Within HSE06 hybrid DFT, SnNb(PO4)2 in #12 is found to have a calculated Eg (direct) of 2.27 eV.

Ca2HgF6 in Immm was studied in HSE06 hybrid DFT, where its calculated Eg (direct) equals 5.10 eV, its calculated E_gap with SO coupling equals 4.91 eV and its calculated smallest direct gap including spin–orbit coupling (SOC) equals 4.94 eV.